DFT results

HgAg3Pd4 (Pmmm, #47); r²SCAN; net magnetic moment 0.00 μB per atom